Calculated properties

According to HSE, CaCd$_3$(CO$_3$)$_4$ (R32) has a calculated least direct gap of 5.71 eV and a calculated band gap with spin-orbit coupling of 5.06 eV.